According to r2SCAN, Ca$_{2}$LaY (P4mm, No. 99) has a distance to the convex hull of 47 meV per atom, a cohesive energy of the solid of 3.01 eV atom⁻¹, an electronic density of states at the Fermi level N(E$_{F}$) of 0.64 per eV per atom, a bare electronic specific heat coefficient γ of 6.08 mJ/(mol K²) and a density ρ of 3.25 g/cm3. At the PBEsol+DMFT level, CrCo2CuN (P4/mmm) shows a Sommerfeld parameter γ of 43.025 mJ/(mol K²). According to PBEsol+DMFT, the (110) surface of TiAuZn2 (F-43m) (4.4 Å film) has a Sommerfeld parameter γ of 12.648 mJ/(mol K²). At the PBEsol+DMFT level, Hf$_{2}$Nb$_{2}$Ga (I4/mmm, No. 139) shows a Sommerfeld parameter γ of 11.760 mJ/(mol K²). According to r2SCAN, Sr$_{3}$MgIn$_{2}$ (P4/mmm, No. 123) has a distance to the convex hull of 46 meV per atom, a cohesive energy of the solid of 2.37 eV atom⁻¹, an electronic density of states at the Fermi level N(E$_{F}$) of 0.63 per eV per atom, a bare electronic specific heat coefficient γ of 8.94 mJ/(mol K²) and a density ρ of 4.15 g/cm3. According to PBEsol+DMFT, ε-Ti$_{2}$N has a Sommerfeld parameter γ of 4.254 mJ/(mol K²). According to r2SCAN, Li2EuSiO4 (P3121) has a phonon entropy at 50 K of 8.8 J/(mol K), a phonon entropy at 100 K of 31.2 J/(mol K), a phonon entropy at 200 K of 84.8 J/(mol K), a phonon entropy at 298 K of 134.4 J/(mol K), a phonon entropy at 600 K of 248.0 J/(mol K) and a phonon entropy at 1000 K of 343.2 J/(mol K). According to r2SCAN, FeNi$_{2}$ (Cmcm, No. 63) has a distance to the convex hull of 21 meV per atom, a cohesive energy of the solid of 4.76 eV atom⁻¹, an electronic density of states at the Fermi level N(E$_{F}$) of 0.60 per eV per atom, a bare electronic specific heat coefficient γ of 4.26 mJ/(mol K²) and a density ρ of 8.73 g/cm3. When FeNi2 (awaruite, Pm-3m) is measured, the density is 8.1 g/cm³ (natural mineral, specific gravity, minor Co, S and SiO2). At the r2SCAN level, LaIr$_{2}$P$_{2}$ (I4/mmm, No. 139) shows a distance to the convex hull of 71 meV per atom, a cohesive energy of the solid of 6.07 eV atom⁻¹, an electronic density of states at the Fermi level N(E$_{F}$) of 0.35 per eV per atom, a bare electronic specific heat coefficient γ of 4.15 mJ/(mol K²), a density ρ of 10.99 g/cm3 and a formation enthalpy with spin-orbit coupling of -1.072 eV atom⁻¹. According to PBEsol+DMFT, IrMn (P4/mmm) (+3.6% shear strain between [110] and [001]) has a Sommerfeld parameter γ of 22.76 mJ/(mol K²). At the PBEsol+DMFT level, TiFeCoSi (F$\bar{4}$3m, No. 216) shows a Sommerfeld parameter γ of 23.364 mJ/(mol K²). According to r2SCAN, Pb$_{2}$WO$_{5}$ (C2/m, No. 12) has a phonon entropy at 50 K of 46.4 J/(mol K), a phonon entropy at 100 K of 103.2 J/(mol K), a phonon entropy at 200 K of 188.0 J/(mol K), a phonon entropy at 298 K of 248.0 J/(mol K), a phonon entropy at 600 K of 371.2 J/(mol K) and a phonon entropy at 1000 K of 468.0 J/(mol K). At the PBEsol+DMFT level, MnFe$_{2}$Ni (P4mm, No. 99) shows a Sommerfeld parameter γ of 45.84 mJ/(mol K²). At the r2SCAN level, ZrTa$_{2}$ (Fd$\bar{3}$m, No. 227) shows a distance to the convex hull of 97 meV per atom, a cohesive energy of the solid of 7.11 eV atom⁻¹, an electronic density of states at the Fermi level N(E$_{F}$) of 1.88 per eV per atom, a bare electronic specific heat coefficient γ of 13.29 mJ/(mol K²), a density ρ of 12.39 g/cm3 and a formation enthalpy with spin-orbit coupling of 0.083 eV atom⁻¹. At the r2SCAN level, Ca$_{2}$Rh$_{2}$GaSn$_{3}$ (Cm, No. 8) shows a distance to the convex hull of 23 meV per atom, a cohesive energy of the solid of 4.15 eV atom⁻¹, an electronic density of states at the Fermi level N(E$_{F}$) of 0.39 per eV per atom, a bare electronic specific heat coefficient γ of 7.44 mJ/(mol K²), a density ρ of 6.91 g/cm3 and a formation enthalpy with spin-orbit coupling of -0.693 eV atom⁻¹. According to r2SCAN, RhPd$_{3}$Sn$_{2}$ (Pmc2$_{1}$, No. 26) has a distance to the convex hull of 2 meV per atom, a cohesive energy of the solid of 4.54 eV atom⁻¹, an electronic density of states at the Fermi level N(E$_{F}$) of 0.25 per eV per atom, a bare electronic specific heat coefficient γ of 3.60 mJ/(mol K²), a density ρ of 11.03 g/cm3 and a formation enthalpy with spin-orbit coupling of -0.487 eV atom⁻¹. At the harmonic phonons (r²SCAN+U, with PBEsol+U's Born charges) level, SrAcFeTaO$_{6}$ (P2$_{1}$, No. 4) shows an ω$_{upper}$/ω$_{lower}$ of the lowest-lying phonon gap (r2SCAN+U, 1 if none) of 1.02, an E$_{ZPE}$ (r²SCAN+U) of 55.4 meV per atom, a lattice vibrational entropy at 298 K from r²SCAN+U harmonic phonons of 243 J/(mol K) and a harmonic lattice specific heat at T = 298 K at the r²SCAN+U level of 204 J/(mol K). At the PBEsol+DMFT level, Mn2S3 (R-3c) (at 3 GPa) shows a Sommerfeld parameter γ of 64.70 mJ/(mol K²). According to PBEsol+DMFT, TiPt$_{4}$Al (Cmmm, No. 65) (+3% (001) biaxial strain) has a Sommerfeld parameter γ of 6.462 mJ/(mol K²). According to PBEsol+DMFT, MoGa6 (Fm-3m) has a Sommerfeld parameter γ of 16.590 mJ/(mol K²). At the r²SCAN+rVV10 level, YScSb2 (R-3m) shows a distance to the convex hull of 9 meV per atom, a cohesive energy of the solid of 4.80 eV atom⁻¹, an electronic density of states at the Fermi level N(E$_{F}$) of 0.13 per eV per atom, a bare electronic specific heat coefficient γ of 1.24 mJ/(mol K²), a density ρ of 5.74 g/cm3 and a formation enthalpy with spin-orbit coupling of -1.260 eV atom⁻¹. According to r²SCAN+U+rVV10, Cs$_{3}$LiMn$_{2}$Br$_{9}$ (P$\bar{3}$m1, No. 164) has a distance to the convex hull of 19 meV per atom, an electronic density of states at the Fermi level N(E$_{F}$) of 0.14 per eV per atom, a bare electronic specific heat coefficient γ of 5.0 mJ/(mol K²) and a density ρ of 4.53 g/cm3. According to r2SCAN, In$_{4}$C$_{2}$SSe (I$\bar{4}$, No. 82) has a lowest optical phonon frequency at Γ (imaginary shown as negative) of 67.84 cm^-1, a mean coefficient of linear thermal expansion at T = 300 K of 5.676 ×10⁻⁶ K⁻¹, a macroscopic Grüneisen parameter at 300 K of 0.860, a constant-pressure heat capacity at 300 K of 171.20 J/(mol K) and an entropy (298.15 K) of 238.56 J/(mol K). According to r2SCAN, PuCe2N2Te2 (C2/m, #12) has a distance to the convex hull of 3 meV per atom, a cohesive energy of the solid of 5.35 eV atom⁻¹, an electronic density of states at the Fermi level N(E$_{F}$) of 0.52 per eV per atom, a bare electronic specific heat coefficient γ of 8.61 mJ/(mol K²), a density ρ of 7.92 g/cm3 and a formation enthalpy with spin-orbit coupling of -1.748 eV atom⁻¹.